{"compound": "In₃BAl₂Sb₆", "space_group": "No. 25", "method": "HSE06", "calculated Eg [eV]": 0.43}
{"compound": "TlPt₂S₃", "space_group": "No. 164", "method": "r2SCAN+SOC", "remark": "The undoped crystal's own electrons and holes change the coefficient by 10 μV/K or more up to 10¹⁹ per cm³ at 900 K, and the second set's often at heavier doping and lower temperature too. Those values hang on the gap, and on giving electrons and holes the same relaxation time. r2SCAN usually makes a gap too narrow. HSE06 gives these bands a gap of 1.51 eV", "undoped electrical conductivity over relaxation time at 600 K [×10¹⁸ per Ω m s]": 0.00068, "undoped electrical conductivity over relaxation time at 900 K [×10¹⁸ per Ω m s]": 0.036}
{"compound": "Sr₂CaAsN", "space_group": "No. 123", "method": "r2SCAN+rVV10 and r2SCAN", "effective longitudinal optical phonon frequency [meV]": 29}
{"compound": "Y₂RuAu", "space_group": "No. 123", "method": "r2SCAN", "plasma energy ħω_p [eV]": 5.66, "root-mean-square Fermi velocity [×10⁵ m/s]": 7.26, "figure of merit ρ0λ [×10⁻¹⁶ Ω m²]": 11.5, "ωp,min [eV]": 5.36, "ωp,max [eV]": 5.80, "product of resistivity and electron mean free path along the most favourable axis [×10⁻¹⁶ Ω m²]": 10.8}